Computed values

crystal & symmetry & system & theory & remark & result \\
\hline
CuAl$_{2}$Cr$_{3}$Se$_{8}$ & R3m & 300 K & r²SCAN & - & lattice thermal conductivity 8.6 W/(m K); isotopically pure lattice thermal conductivity 8.8 W/(m K); lattice thermal conductivity in 100 nm grains 3.9 W/(m K); lattice thermal diffusivity 4.7 mm²/s; isochoric heat capacity 1.85 MJ/(m³ K); heat capacity weighted anharmonic linewidth percent of frequency 0.93 \\
chalcopyrite BeSiN2 & I-42d & at 600 K & r²SCAN & - & lattice thermal conductivity (a) 64 W/(m K); lattice thermal conductivity (b) 64 W/(m K); lattice thermal conductivity (c) 78 W/(m K) \\
CaYO(BO$_{3}$) & Pnma & 300 K & r²SCAN & - & lattice thermal conductivity 5.2 W/(m K); isotopically pure lattice thermal conductivity 5.3 W/(m K); lattice thermal conductivity in 100 nm grains 3.8 W/(m K); lattice thermal diffusivity 2.3 mm²/s; isochoric heat capacity 2.26 MJ/(m³ K); heat capacity weighted anharmonic linewidth percent of frequency 1.6 \\
CuMnAsS4 & Imma & at 300 K & r²SCAN & metallic, and in good metals electrons carry most of the heat; the lattice part leaves out scattering by electrons, so may be too high & lattice thermal conductivity (a) 3.6 W/(m K); lattice thermal conductivity (b) 2.9 W/(m K); lattice thermal conductivity (c) 3.3 W/(m K) \\
BaYAgTe$_{2}$Se & Cmcm & 600 K & r2SCAN+rVV10 & - & lattice thermal conductivity (a) 1.2 W/(m K); lattice thermal conductivity (b) 0.72 W/(m K); lattice thermal conductivity (c) 0.91 W/(m K) \\
ZnNi$_{2}$O$_{4}$ & I4$_{1}$/a & 600 K & r2SCAN+U & - & lattice thermal conductivity (a) 9.4 W/(m K); lattice thermal conductivity (b) 9.4 W/(m K); lattice thermal conductivity (c) 10 W/(m K) \\
Mg$_{3}$IrO$_{6}$ & R$\bar{3}$ & 300 K & r²SCAN & - & lattice thermal conductivity (a) 5.6 W/(m K); lattice thermal conductivity (b) 5.6 W/(m K); lattice thermal conductivity (c) 5.1 W/(m K) \\
BiCrSbO$_{6}$ & P4$_{2}$nm & 600 K & r2SCAN+U & - & lattice thermal conductivity (a) 4.2 W/(m K); lattice thermal conductivity (b) 4.2 W/(m K); lattice thermal conductivity (c) 3.9 W/(m K) \\
ZnIn$_{2}$SnSb$_{4}$ & I$\bar{4}$2m & 300 K & r2SCAN+rVV10 & - & lattice thermal conductivity 11 W/(m K); isotopically pure lattice thermal conductivity 11 W/(m K); lattice thermal conductivity in 100 nm grains 4.4 W/(m K); lattice thermal diffusivity 9.1 mm²/s; isochoric heat capacity 1.22 MJ/(m³ K); heat capacity weighted anharmonic linewidth percent of frequency 0.93 \\
LiFeSi$_{2}$O$_{6}$ pyroxene & P2$_{1}$/c & 300 K & r2SCAN+U & - & lattice thermal conductivity (a) 3.4 W/(m K); lattice thermal conductivity (b) 4.3 W/(m K); lattice thermal conductivity (c) 6.6 W/(m K) \\
ordered CrSe$_{1.5}$S$_{0.5}$ & P3m1 & 300 K & r2SCAN+rVV10 & - & lattice thermal conductivity 28 W/(m K); isotopically pure lattice thermal conductivity 30 W/(m K); lattice thermal conductivity in 100 nm grains 13 W/(m K); lattice thermal diffusivity 14 mm²/s; isochoric heat capacity 1.94 MJ/(m³ K); heat capacity weighted anharmonic linewidth percent of frequency 0.62 \\
MnZrSe$_{3}$ & P2$_{1}$/m & 300 K & r2SCAN+rVV10 & - & lattice thermal conductivity (a) 1.2 W/(m K); lattice thermal conductivity (b) 2.4 W/(m K); lattice thermal conductivity (c) 1.6 W/(m K) \\
Ca$_{4}$IrO$_{6}$ & R$\bar{3}$c & 600 K & r²SCAN & - & lattice thermal conductivity 2.2 W/(m K); isotopically pure lattice thermal conductivity 2.2 W/(m K); lattice thermal conductivity in 100 nm grains 2.0 W/(m K); lattice thermal diffusivity 0.71 mm²/s; isochoric heat capacity 3.09 MJ/(m³ K); heat capacity weighted anharmonic linewidth percent of frequency 5.4 \\
MgWO4 & C2/c & at 600 K & r2SCAN+rVV10 & - & lattice thermal conductivity 2.7 W/(m K); isotopically pure lattice thermal conductivity 2.7 W/(m K); lattice thermal conductivity in 100 nm grains 2.4 W/(m K); lattice thermal diffusivity 0.84 mm²/s; isochoric heat capacity 3.21 MJ/(m³ K); heat capacity weighted anharmonic linewidth percent of frequency 6.1 \\
Mg2MnNb2O8 & C2/c & at 300 K & r2SCAN+U & - & lattice thermal conductivity 4.8 W/(m K); isotopically pure lattice thermal conductivity 4.8 W/(m K); lattice thermal conductivity in 100 nm grains 3.6 W/(m K); lattice thermal diffusivity 1.8 mm²/s; isochoric heat capacity 2.73 MJ/(m³ K); heat capacity weighted anharmonic linewidth percent of frequency 1.8 \\
LiNbO3-type MnSnO$_{3}$ & - & 300 K & r2SCAN+U & - & lattice thermal conductivity 11 W/(m K); isotopically pure lattice thermal conductivity 11 W/(m K); lattice thermal conductivity in 100 nm grains 6.0 W/(m K); lattice thermal diffusivity 4.0 mm²/s; isochoric heat capacity 2.76 MJ/(m³ K); heat capacity weighted anharmonic linewidth percent of frequency 1.9 \\